Crystal, Space group, Theory, Conventional cell volume [Å³], Number of atoms in the cell
CoBe4Al, #216, GGA-PBE, 212.2, 24